Simulation summary

HSEsol run on orthorhombic NbSi₂C₃ [Imm2] finished: average DOS within approximately ±0.2 eV of the Fermi level = 0.299 states/eV per atom